DFT results

crystal	space group	system	functional	remark	result
Y3AlO6	No. 36	Al_Y, 8b lattice site, (x, y, z) = (0.19, 0.39, 0.04), growth limit where this defect forms most easily	r²SCAN with HSE06 band edges	further charges may be stable	ΔEf(q = +1) with the Fermi energy at the VBM 0.68 eV; ΔEf(q = 0) with the Fermi energy at the VBM 1.61 eV; ΔEf(q = -1) with the Fermi energy at the VBM 7.15 eV; ΔEf(q = -2) with the Fermi energy at the VBM 12.50 eV
La2Cu2O2TeS	No. 99	Mg_Cu, optimal growth conditions for forming the defect	r²SCAN with HSE06 band edges	further charges may be stable	ΔEf(q = +1) with the Fermi energy at the VBM 0.84 eV; ΔEf(q = 0) with the Fermi energy at the VBM 2.81 eV; ΔEf(q = -1) with the Fermi energy at the VBM 4.67 eV
Ga7AlP8	No. 216	V_Ga, 4a site (0, 0, 0), most favorable growth conditions for the defect	r²SCAN with HSE06 band edges	further charges may be stable	ΔEf(q = 0) with the Fermi energy at the VBM 3.76 eV; ΔEf(q = -1) with the Fermi energy at the VBM 4.17 eV; ΔEf(q = -2) with the Fermi energy at the VBM 5.26 eV; ΔEf(q = -3) with the Fermi energy at the VBM 6.60 eV
YCuTeS	No. 14	Fe_Cu, optimal growth conditions for forming the defect	r²SCAN with HSE06 band edges	further charges may be stable	ΔEf(q = +2) with the Fermi energy at the VBM 0.08 eV; ΔEf(q = +1) with the Fermi energy at the VBM 0.29 eV; ΔEf(q = 0) with the Fermi energy at the VBM 1.00 eV; ΔEf(q = -1) with the Fermi energy at the VBM 2.39 eV; ΔEf(q = -2) with the Fermi energy at the VBM 4.06 eV
Mg2TaN3	C2/m	W on Ta's site, in the growth that favours it most	r²SCAN with HSE06 band edges	further charges may be stable	ΔEf(q = -1) with the Fermi energy at the VBM 3.44 eV
In3GaO6	No. 148	Mg_In, optimal growth conditions for forming the defect	r²SCAN with HSE06 band edges	further charges may be stable	ΔEf(q = +2) with the Fermi energy at the VBM 0.84 eV; ΔEf(q = +1) with the Fermi energy at the VBM 1.53 eV; ΔEf(q = 0) with the Fermi energy at the VBM 2.09 eV; ΔEf(q = -1) with the Fermi energy at the VBM 3.14 eV
LaBi3Se6	No. 11	Fe_La, optimal growth conditions for forming the defect	r²SCAN+rVV10 with HSE06 band edges	-	ΔEf(q = +1) with the Fermi energy at the VBM 1.80 eV; ΔEf(q = 0) with the Fermi energy at the VBM 1.65 eV; ΔEf(q = -1) with the Fermi energy at the VBM 2.06 eV; ΔEf(q = -2) with the Fermi energy at the VBM 3.52 eV
Li4TaNb3O12	R3	F on O's site, site 9b at 0.01 0.38 0.47, in the growth that favours it most	r²SCAN with HSE06 band edges	further charges may be stable	ΔEf(q = +1) with the Fermi energy at the VBM -3.41 eV; ΔEf(q = 0) with the Fermi energy at the VBM 0.86 eV